Computed values

With r2SCAN+rVV10, we obtain for LiMg4Sn2B6 (space group #164) a decomposition energy (negative if stable) of 61 meV per atom and a density of states at the Fermi energy of 0.26 per eV per atom.

Calculations on LaYI3 (space group #12) with r2SCAN+rVV10 yield a decomposition energy (negative if stable) of 69 meV per atom.

Calculations on LiGa2BrCl6 (space group #9) with r2SCAN+rVV10 yield a decomposition energy (negative if stable) of 21 meV per atom.

Calculations on K2Ba2W3O12 (space group #1) with r²SCAN yield a decomposition energy (negative if stable) of 57 meV per atom.

Calculations on SrSiTeO6 (space group #149) with r²SCAN yield a decomposition energy (negative if stable) of 9 meV per atom.

Calculations on PbHgF4 (space group #123) with r²SCAN yield a decomposition energy (negative if stable) of 0 meV per atom.

Calculations on Li5MgSi2 (space group P-4m2) with r²SCAN yield a decomposition energy (negative if stable) of 23 meV per atom and a density of states at the Fermi energy of 0.26 per eV per atom.

With r2SCAN+rVV10, we obtain for Ac3GaN (space group #221) a decomposition energy (negative if stable) of 23 meV per atom and a density of states at the Fermi energy of 0.40 per eV per atom.

With r2SCAN+rVV10, we obtain for SiClF2 (space group #2) a decomposition energy (negative if stable) of 40 meV per atom.

With r²SCAN, we obtain for YMgAl (space group #166) a decomposition energy (negative if stable) of 39 meV per atom and a density of states at the Fermi energy of 0.66 per eV per atom.

Calculations on Fe2CrO3F3 (space group R-3) with r2SCAN+U yield a decomposition energy (negative if stable) of 64 meV per atom.

With r²SCAN, we obtain for Ca2BiVO6 (space group #36) a decomposition energy (negative if stable) of -40 meV per atom.

With r2SCAN+rVV10, we obtain for TlPb2InS4 (space group #65) a decomposition energy (negative if stable) of 27 meV per atom.

With r²SCAN, we obtain for Li6TlSb (space group #166) a decomposition energy (negative if stable) of 32 meV per atom and a density of states at the Fermi energy of 0.26 per eV per atom.

Calculations on Ga4SeS3 (space group #156) with r2SCAN+rVV10 yield a decomposition energy (negative if stable) of 9 meV per atom and a cohesion energy of 3.75 eV/atom.

Calculations on YGeI (space group #164) with r2SCAN+rVV10 yield a decomposition energy (negative if stable) of 85 meV per atom and a density of states at the Fermi energy of 0.33 per eV per atom.

With r2SCAN+D4, we obtain for (NH2S2Cl)2(S2Cl2)(Cl2)2 (space group #5) a decomposition energy (negative if stable) of 192 meV per atom.

Calculations on SrIn3Ge (space group #107) with r²SCAN yield a decomposition energy (negative if stable) of 78 meV per atom, a cohesion energy of 2.91 eV/atom and a density of states at the Fermi energy of 0.29 per eV per atom.

Calculations on CdAlSbTe (space group #31) with r²SCAN yield a decomposition energy (negative if stable) of 8 meV per atom.

With r²SCAN, we obtain for TlRu2O4(PO4) (space group #5) a decomposition energy (negative if stable) of 61 meV per atom.

With r²SCAN, we obtain for ThTiO4 (space group #88) a decomposition energy (negative if stable) of 17 meV per atom.

Calculations on K2MgSc2S5 (space group #160) with r2SCAN+rVV10 yield a decomposition energy (negative if stable) of 27 meV per atom.

With r²SCAN, we obtain for LaAu2In2 (space group #129) a decomposition energy (negative if stable) of 20 meV per atom and a density of states at the Fermi energy of 0.55 per eV per atom.

With r²SCAN, we obtain for Tl2MgZrS4 (space group C2/c) a decomposition energy (negative if stable) of 21 meV per atom.

Calculations on Al9BAsN9 (space group #156) with r2SCAN+rVV10 yield a decomposition energy (negative if stable) of 72 meV per atom.

Calculations on KSbS2 (space group #14) with r2SCAN+rVV10 yield a decomposition energy (negative if stable) of 26 meV per atom.

Calculations on SrTiSiO5 (space group #15) with r²SCAN yield a decomposition energy (negative if stable) of 4 meV per atom.

With r²SCAN, we obtain for Na3CuMn2Te4 (space group Cm) a decomposition energy (negative if stable) of 44 meV per atom.

Calculations on BaInAlSe4 (space group Ama2) with r2SCAN+rVV10 yield a decomposition energy (negative if stable) of 10 meV per atom.

With r²SCAN, we obtain for ScRhH (space group P4/mmm) a decomposition energy (negative if stable) of 48 meV per atom and a density of states at the Fermi energy of 0.27 per eV per atom.

With r2SCAN+U, we obtain for CdMnO2 (space group #166) a decomposition energy (negative if stable) of 15 meV per atom.

Calculations on NaBe2(BO3)F2 (space group #9) with r2SCAN+rVV10 yield a decomposition energy (negative if stable) of 35 meV per atom.